DFT results

| crystal | space group | system | method | remark | result |
|---|---|---|---|---|---|
| triclinic K₂ZnSb(SH)S₃ | P1̄ | Cl_S, site 2i at 0.01 0.8 0.29 | r2SCAN with HSE06 band edges | - | zero phonon line (hole capture at charge 0) 1.93 eV; relaxation energy (hole capture at charge 0) 0.96 eV; mean phonon energy (hole capture at charge 0) 18 meV; lower bound on the Huang Rhys factor (hole capture at charge 0) 52.8; classical barrier to nonradiative capture (hole capture at charge 0) 0.24 eV; emission peak if radiative (hole capture at charge 0) 0.97 eV |
| zinc-blende ZnS | - | P_S | HSE06 | - | zero phonon line (electron capture at charge 0) 2.47 eV; relaxation energy (electron capture at charge 0) 0.47 eV; mean phonon energy (electron capture at charge 0) 32 meV; lower bound on the Huang Rhys factor (electron capture at charge 0) 14.7; classical barrier to nonradiative capture (electron capture at charge 0) 2.16 eV; emission peak if radiative (electron capture at charge 0) 2.01 eV |
| monoclinic ordered CuGaSe₀.₅S₁.₅ | C2 | Hᵢ | r2SCAN with HSE06 band edges | further charges may be stable | zero phonon line (hole capture at charge -1) 1.07 eV; relaxation energy (hole capture at charge -1) 0.39 eV; classical barrier to nonradiative capture (hole capture at charge -1) 0.29 eV; emission peak if radiative (hole capture at charge -1) 0.67 eV |
| triclinic ordered Hf₀.₅Ti₀.₅O₂ | P1̄ | Al_Ti | r2SCAN with HSE06 band edges | further charges may be stable | zero phonon line (electron capture at charge 0) 3.83 eV; relaxation energy (electron capture at charge 0) 1.14 eV; mean phonon energy (electron capture at charge 0) 52 meV; lower bound on the Huang Rhys factor (electron capture at charge 0) 21.8; classical barrier to nonradiative capture (electron capture at charge 0) 1.59 eV; emission peak if radiative (electron capture at charge 0) 2.69 eV |
| monoclinic ordered Ga₀.₂₅Al₀.₇₅N | Cm | N_Ga | r2SCAN with HSE06 band edges | - | zero phonon line (hole capture at charge -1) 2.58 eV; relaxation energy (hole capture at charge -1) 0.82 eV; mean phonon energy (hole capture at charge -1) 72 meV; classical barrier to nonradiative capture (hole capture at charge -1) 0.95 eV; emission peak if radiative (hole capture at charge -1) 1.76 eV; emission width at 300 K (hole capture at charge -1) 0.61 eV |
| orthorhombic Y₂Se₃ | Fddd | v_Y, site 16g at 0.12 0.12 0.38 | r2SCAN+rVV10 with HSE06 band edges | further charges may be stable | zero phonon line (electron capture at charge -2) 1.02 eV; relaxation energy (electron capture at charge -2) 0.41 eV; mean phonon energy (electron capture at charge -2) 22 meV; lower bound on the Huang Rhys factor (electron capture at charge -2) 19.0; classical barrier to nonradiative capture (electron capture at charge -2) 0.22 eV; emission peak if radiative (electron capture at charge -2) 0.60 eV |
| tetragonal Ba₃Hf₂O₇ | I4/mmm | Oᵢ | r2SCAN with HSE06 band edges | - | zero phonon line (hole capture at charge -1) 2.90 eV; relaxation energy (hole capture at charge -1) 2.19 eV; mean phonon energy (hole capture at charge -1) 33 meV; lower bound on the Huang Rhys factor (hole capture at charge -1) 66.8; classical barrier to nonradiative capture (hole capture at charge -1) 0.06 eV |
| monoclinic Ta₂O₃(TeO₃)₂ | P2₁/c | Tb_Te, site 4e at 0.46 0.06 0.83 | r2SCAN with HSE06 band edges | - | zero phonon line (electron capture at charge 0) 3.37 eV; relaxation energy (electron capture at charge 0) 1.67 eV; mean phonon energy (electron capture at charge 0) 58 meV; lower bound on the Huang Rhys factor (electron capture at charge 0) 28.6; classical barrier to nonradiative capture (electron capture at charge 0) 0.43 eV; emission peak if radiative (electron capture at charge 0) 1.70 eV |
| monoclinic Sb₂(SO₄)₃ | P2₁/c | N_O, site 4e at 0.16 0.56 0.4 | r2SCAN with HSE06 band edges | - | zero phonon line (electron capture at charge 0) 4.28 eV; relaxation energy (electron capture at charge 0) 1.74 eV; mean phonon energy (electron capture at charge 0) 66 meV; emission peak if radiative (electron capture at charge 0) 2.55 eV; emission width at 300 K (electron capture at charge 0) 0.86 eV |
| tetragonal AgGaSiS₄ | I4̄ | P_Si | r2SCAN with HSE06 band edges | further charges may be stable | zero phonon line (hole capture at charge -1) 2.17 eV; relaxation energy (hole capture at charge -1) 0.69 eV; mean phonon energy (hole capture at charge -1) 30 meV; lower bound on the Huang Rhys factor (hole capture at charge -1) 23.3; classical barrier to nonradiative capture (hole capture at charge -1) 0.78 eV; emission peak if radiative (hole capture at charge -1) 1.47 eV |
| monoclinic BaBi₂O₄ | C2/m | Oᵢ | r2SCAN+rVV10 with HSE06 band edges | further charges may be stable | zero phonon line (hole capture at charge -1) 1.92 eV; relaxation energy (hole capture at charge -1) 0.90 eV; mean phonon energy (hole capture at charge -1) 49 meV; lower bound on the Huang Rhys factor (hole capture at charge -1) 18.1; classical barrier to nonradiative capture (hole capture at charge -1) 0.30 eV; emission peak if radiative (hole capture at charge -1) 1.03 eV |
| tetragonal CaAl₂Te₄ | P4/nbm | v_Ca | r2SCAN+rVV10 with HSE06 band edges | - | zero phonon line (electron capture at charge 0) 1.43 eV; relaxation energy (electron capture at charge 0) 0.94 eV; mean phonon energy (electron capture at charge 0) 17 meV; classical barrier to nonradiative capture (electron capture at charge 0) 0.06 eV |